Formula, Method, Volume of the unit cell [Å³], Number of atoms in the cell
spinel Cr2HgS4, revTPSS, 1087, 56